First-principles data

- BeZnGe2As4 in I-4, No. 82, Tm_Zn, in the growth limit that most favours this defect: r²SCAN with HSE06 band edges (remark: further charges may be stable) formation energy with Fermi level in mid gap 2.78 eV
- Pb2Ni(PO4)2 in P21/c: r²SCAN+U bulk over shear modulus 2.10, longitudinal sound speed 4.25 km/s, transverse sound speed 2.29 km/s, mean sound speed 2.56 km/s, Debye temperature 321 K, minimum lattice thermal conductivity 0.87 W/(m K)
- Y3Cu in Pnma, No. 62: r²SCAN formation energy -0.11 eV/atom
- MnTeS in P2/m, No. 10: r²SCAN+rVV10 states at Fermi level with spin-orbit coupling 0.31 per eV per atom
- MgLaAg2Cu2 in P-3m1, No. 164: PET-MAD-S 1.6 (machine-learned potential) lowest optical phonon at the zone centre (negative if imaginary) 63.44 cm⁻¹
- Dy2MgPd2 in P4/mbm, No. 127: r²SCAN (remark: 4f moments left out) magnetic moment 0.00 μB/atom
- Sr3LaFe2Ta2O12(01-1) in P1, No. 1: r²SCAN surface energy 1.12 J/m2
- TiRhAs in F-43m, No. 216, at a temperature of 300 K: r²SCAN lattice thermal conductivity 32 W/(m K), isotopically pure lattice thermal conductivity 32 W/(m K), lattice thermal conductivity in 100 nm grains 16 W/(m K), lattice thermal diffusivity 14 mm²/s, isochoric heat capacity 2.27 MJ/(m³ K), heat capacity weighted anharmonic linewidth percent of frequency 0.26